Simulation summary

According to r²SCAN+rVV10, tetragonal CsMg4Sb2As [No. 123] has an in-plane electron effective mass m*_ab of 0.39 m_0 and an electron effective mass along the c axis of 0.25 m_0.